GGA-PBEsol predicts that TiTa2C3 (C2/m) has a volume of 10.6 Å³ per atom.
r²SCAN predicts that Sr3Mg4Pt4 (Immm) has a volume of 22.8 Å³ per atom.
PET-MAD-S 1.6 (machine-learned potential) gives BaTeSe2 (P4mm, No. 99) a volume of 31.8 Å³ per atom.
r²SCAN predicts that Cu2VO3(PO4) (Cm, No. 8) has a volume of 12.0 Å³ per atom.